{"compound": "CaBi2O6", "space_group": "P-31m", "system": "holes", "method": "r²SCAN with spin–orbit coupling", "remark": "The holes are so heavy that they may hop rather than move in bands, which the calculation assumes", "thermoelectric power at 600 K and a carrier density of 1e+18 cm⁻³ [μV/K]": 855, "thermoelectric power at 600 K and a carrier density of 1e+19 cm⁻³ [μV/K]": 657, "thermoelectric power at 600 K and a carrier density of 1e+20 cm⁻³ [μV/K]": 458, "thermoelectric power at 600 K and a carrier density of 1e+21 cm⁻³ [μV/K]": 262}
{"compound": "As4In2MgSn", "space_group": "I-42m, #121", "system": "electrons", "method": "r²SCAN with spin–orbit coupling", "remark": "The undoped crystal's own electrons and holes change the coefficient by 10 μV/K or more up to 10¹⁸ per cm³ at 900 K, and the second set's often at heavier doping and lower temperature too. Those values hang on the gap, and on giving electrons and holes the same relaxation time. r2SCAN usually makes a gap too narrow. HSE06 gives these bands a gap of 0.85 eV", "thermoelectric power at 600 K and a carrier density of 1e+18 cm⁻³ [μV/K]": -229, "thermoelectric power at 600 K and a carrier density of 1e+19 cm⁻³ [μV/K]": -90}
{"compound": "Cd4Te3Se", "space_group": "R3m", "system": "holes", "method": "HSE06 with spin–orbit coupling", "thermoelectric power at 600 K and a carrier density of 1e+18 cm⁻³ [μV/K]": 486, "thermoelectric power at 600 K and a carrier density of 1e+19 cm⁻³ [μV/K]": 292, "thermoelectric power at 600 K and a carrier density of 1e+20 cm⁻³ [μV/K]": 132, "thermoelectric power at 600 K and a carrier density of 1e+21 cm⁻³ [μV/K]": 61}
{"compound": "GeIn2S", "space_group": "I-42d, #122", "system": "holes", "method": "r²SCAN with spin–orbit coupling", "remark": "The undoped crystal's own electrons and holes change the coefficient by 10 μV/K or more up to 10¹⁹ per cm³ at 600 K and up to 10²⁰ at 900 K, and the second set's often at heavier doping and lower temperature too. Those values, of which some even have their sign reversed, hang on the gap, and on giving electrons and holes the same relaxation time. r2SCAN usually makes a gap too narrow. HSE06 gives these bands a gap of 0.70 eV", "thermoelectric power at 600 K and a carrier density of 1e+18 cm⁻³ [μV/K]": -13, "thermoelectric power at 600 K and a carrier density of 1e+19 cm⁻³ [μV/K]": 511, "thermoelectric power at 600 K and a carrier density of 1e+20 cm⁻³ [μV/K]": 344, "thermoelectric power at 600 K and a carrier density of 1e+21 cm⁻³ [μV/K]": 161}
{"compound": "Rb2Si2O5", "space_group": "C2/c", "system": "electrons", "method": "HSE06 with spin–orbit coupling", "thermoelectric power at 600 K and a carrier density of 1e+18 cm⁻³ [μV/K]": -493, "thermoelectric power at 600 K and a carrier density of 1e+19 cm⁻³ [μV/K]": -298, "thermoelectric power at 600 K and a carrier density of 1e+20 cm⁻³ [μV/K]": -124}
{"compound": "Rb2SrCr2O8", "space_group": "R-3m", "system": "holes", "method": "HSE06 with spin–orbit coupling", "thermoelectric power at 600 K and a carrier density of 1e+18 cm⁻³ [μV/K]": 774, "thermoelectric power at 600 K and a carrier density of 1e+19 cm⁻³ [μV/K]": 576, "thermoelectric power at 600 K and a carrier density of 1e+20 cm⁻³ [μV/K]": 379, "thermoelectric power at 600 K and a carrier density of 1e+21 cm⁻³ [μV/K]": 189}
{"compound": "BiF7Si", "space_group": "P2_1, #4", "system": "electrons", "method": "r²SCAN with spin–orbit coupling", "remark": "The electrons are so heavy that they may hop rather than move in bands, which the calculation assumes", "thermoelectric power at 600 K and a carrier density of 1e+18 cm⁻³ [μV/K]": -780, "thermoelectric power at 600 K and a carrier density of 1e+19 cm⁻³ [μV/K]": -582, "thermoelectric power at 600 K and a carrier density of 1e+20 cm⁻³ [μV/K]": -383, "thermoelectric power at 600 K and a carrier density of 1e+21 cm⁻³ [μV/K]": -185}
{"compound": "F3La", "space_group": "P6_3/mmc, #194", "system": "electrons", "method": "r²SCAN with spin–orbit coupling", "remark": "The electrons are so heavy that they may hop rather than move in bands, which the calculation assumes", "thermoelectric power at 600 K and a carrier density of 1e+18 cm⁻³ [μV/K]": -938, "thermoelectric power at 600 K and a carrier density of 1e+19 cm⁻³ [μV/K]": -740, "thermoelectric power at 600 K and a carrier density of 1e+20 cm⁻³ [μV/K]": -541, "thermoelectric power at 600 K and a carrier density of 1e+21 cm⁻³ [μV/K]": -343}
{"compound": "SSe2", "space_group": "C2, #5", "system": "electrons", "method": "r²SCAN with spin–orbit coupling", "thermoelectric power at 600 K and a carrier density of 1e+18 cm⁻³ [μV/K]": -618, "thermoelectric power at 600 K and a carrier density of 1e+19 cm⁻³ [μV/K]": -422, "thermoelectric power at 600 K and a carrier density of 1e+20 cm⁻³ [μV/K]": -240, "thermoelectric power at 600 K and a carrier density of 1e+21 cm⁻³ [μV/K]": -116}
{"compound": "ordered InAs0.5P0.5", "space_group": "P-4m2, #115", "system": "electrons", "method": "HSE06 with spin–orbit coupling", "thermoelectric power at 600 K and a carrier density of 1e+18 cm⁻³ [μV/K]": -229, "thermoelectric power at 600 K and a carrier density of 1e+19 cm⁻³ [μV/K]": -86}
{"compound": "tetragonal BiIO", "system": "holes", "method": "r²SCAN with spin–orbit coupling", "thermoelectric power at 600 K and a carrier density of 1e+18 cm⁻³ [μV/K]": 771, "thermoelectric power at 600 K and a carrier density of 1e+19 cm⁻³ [μV/K]": 572, "thermoelectric power at 600 K and a carrier density of 1e+20 cm⁻³ [μV/K]": 375, "thermoelectric power at 600 K and a carrier density of 1e+21 cm⁻³ [μV/K]": 185}
{"compound": "HgCd2SeS2", "space_group": "Cmc21", "system": "electrons", "method": "r²SCAN with spin–orbit coupling", "thermoelectric power at 600 K and a carrier density of 1e+18 cm⁻³ [μV/K]": -297, "thermoelectric power at 600 K and a carrier density of 1e+19 cm⁻³ [μV/K]": -129, "thermoelectric power at 600 K and a carrier density of 1e+20 cm⁻³ [μV/K]": -43}